DFT-r2SCAN run on Hg₂GeS₄ [I4̄2m] finished: conventional cell volume (14 atoms) = 356.3 Å³
r2SCAN+rVV10 run on CdNdFrPo₂Te [Cmcm] finished: conventional cell volume (Z = 4) = 961.9 Å³
DFT-PBE run on Hf3CoPd2Si3 [P21/m] finished: conventional cell volume (Z = 2) = 281.7 Å³
DFT-r2SCAN run on BiLi₃ [Immm] finished: conventional cell volume (8 atoms) = 150.5 Å³
DFT-HSE06 run on Mg₂Ba₂Se₃S [Pmm2] finished: conventional cell volume = 222.7 Å³, number of formula units Z = 1, volume per atom = 27.84 Å³
DFT-r2SCAN run on In₅B₂Sb₃As₄ [R3m] finished: conventional cell volume (hexagonal axes) = 1122 Å³, number of formula units Z = 3, volume per atom = 26.70 Å³
DFT-r2SCAN run on Ti₂BiNaO₆ [P1] finished: conventional cell volume = 242.0 Å³, number of formula units Z = 2
r2SCAN+rVV10 run on Ga₂ZnAs₂ [Pm] finished: conventional cell volume = 423.8 Å³, number of formula units Z = 4